Calculated properties

When ScZr<sub>3</sub>C<sub>4</sub> [Pm-3m] is calculated with DFT-r2SCAN, the cell volume (Z = 1) is 103.8 Å³ and the volume per atom is 12.97 Å³.
When Ni4Ga4SiGe [C2/m] is calculated with DFT-HSE06, the unit cell volume is 267.2 Å³ and the number of formula units Z is 2.
We ran DFT-PBEsol on MgTi<sub>3</sub>Ir<sub>4</sub> [R-3m] and found that its unit cell volume (hexagonal axes, 24 atoms) is 350.7 Å³ and its volume per atom is 14.61 Å³.
When rhombohedral BiFeO3 [R3c] is calculated with PET-OMat-S (machine-learned potential), the cell volume V (hexagonal axes, Z = 6) is 388.0 Å³ and the volume per atom is 12.93 Å³.
When CoPtNi2 [P4mm] is calculated with EAM (force field), the cell volume (Z = 1) is 46.98 Å³.
We ran DFT-PBEsol on Ru<sub>2</sub>CoCuAl<sub>4</sub> [P4mm] and found that its cell volume V (8 atoms) is 101.4 Å³ and its volume per atom is 12.68 Å³.
When Zr2N2S [P-3m1] is calculated with DFT-r2SCAN, the unit-cell volume is 73.03 Å³, the number of atoms in the cell is 5 and the volume per atom is 14.61 Å³.
We ran SevenNet-0 (machine-learned potential) on Eu<sub>3</sub>GaO [Pm-3m] and found that its volume of the conventional unit cell (5 atoms) is 122.4 Å³.
When Sn<sub>4</sub>Si<sub>3</sub>Ge [P3m1] is calculated with GFN1-xTB (tight binding), the volume of the unit cell is 220.2 Å³ and the number of formula units Z is 1.
When Sc<sub>4</sub>Y<sub>3</sub>N<sub>7</sub> [Cm] is calculated with PET-OMat-S (machine-learned potential), the conventional cell volume (Z = 2) is 362.6 Å³.
We ran r2SCAN+rVV10 on KVOBr4 [C2] and found that its volume of the conventional unit cell is 361.9 Å³ and its number of formula units Z is 2.
When Ga4Se3S5 [P1] is calculated with DFT-r2SCAN, the unit-cell volume (12 atoms) is 289.4 Å³.
We ran PET-OMAD-S (machine-learned potential) on 36H-SiC and found that its unit cell volume (72 atoms) is 745.2 Å³.
When AuGeTaO<sub>5</sub> [C2/c] is calculated with DFT-r2SCAN, the conventional cell volume is 441.1 Å³ and the number of atoms in the cell is 32.
We ran DFT-r2SCAN on Sc<sub>2</sub>NiGa<sub>3</sub> [P3m1] and found that its unit-cell volume (6 atoms) is 101.8 Å³.
We ran PBE+D3(BJ) on TiSnSe<sub>4</sub> [P-3m1] and found that its unit cell volume is 139.4 Å³ and its number of atoms in the cell is 6.